[r²SCAN+rVV10] MnNb2Si2 (P4/mbm) (remark: not the ground state): total spin moment per formula unit = 3.02 μB
[PBEsol+U] alpha-FeSO4 (remark: other calculations of this phase find no net moment): magnetic moment per formula unit = 4.00 μB
[WC] C15 Rh2Eu: magnetic moment = 6.33 μB per formula unit
[SCAN] FePt2Co (R-3m): magnetic moment = 5.43 μB per formula unit